Simulation summary

Q: What does r2SCAN+SOC give for orthorhombic W3Ta8Mo [Immm, No. 71]?
A: The unit cell volume is 411.8 Å³, the number of formula units Z is 2 and the volume per atom is 17.16 Å³.

Task: estimate the PBEsol result for rhombohedral Ti2Ta2Ru2Co3Ni3 [R3m, No. 160].
Answer: unit cell volume (hexagonal axes, 36 atoms) 462.5 Å³

Q: What does PBE+U give for orthorhombic Eu2Ag2Ge3 [Cmcm, No. 63]?
A: The unit cell volume (Z = 4) is 650.2 Å³.

Q: What does r2SCAN give for tetragonal CsN3 [I4/mcm]?
A: The unit cell volume (16 atoms) is 349.3 Å³.